Simulation summary

Ti₂CCl₂ MXene by r2SCAN+D3(BJ) → unit cell volume 76.45 Å³, number of atoms in the cell 5